compound  symmetry  theory  result
W<sub>15</sub>Te<sub>6</sub>Se<sub>10</sub>S<sub>14</sub>  Cm  HSE06+D3  unit-cell volume 1705 Å³; number of formula units Z 2; volume per atom 18.94 Å³
hafnium osmium boride (HfOsB<sub>2</sub>)  Pnma  DFT (r2SCAN)  cell volume (Z = 4) 181.8 Å³
CsBrCl  C2/m  DFT-PBEsol  volume of the conventional unit cell 479.7 Å³; number of formula units Z 4
magnesium titanium beryllium boride (Mg<sub>3</sub>Ti<sub>2</sub>BeB<sub>12</sub>)  P6mm  DFT (r2SCAN)  unit cell volume 158.6 Å³; number of formula units Z 1
BaSb<sub>2</sub>Te<sub>4</sub>  P2<sub>1</sub>/c  HSEsol  unit cell volume 1946 Å³; number of formula units Z 8
zinc beryllium chloride (ZnBe<sub>2</sub>Cl<sub>6</sub>)  P-4n2  DFT-PBE  unit-cell volume (Z = 2) 455.9 Å³
lithium barium copper oxide (LiBa<sub>2</sub>CuO<sub>4</sub>)  P4/mmm  vdW-DF2  cell volume V (Z = 1) 134.1 Å³; volume per atom 16.76 Å³
niobium osmium nitride (Nb<sub>3</sub>OsN)  Im-3  DFT (r2SCAN)  unit cell volume 593.2 Å³; number of formula units Z 8